First-principles data

Within r2SCAN+rVV10, BaCuSi (P213) is found to have a magnetic moment of 0.00 μB per formula unit. Cr3Ni3B2 (P21) was studied in GGA-PBE (remark: another spin order may be lower), where its net magnetic moment equals 2.2 μB per formula unit.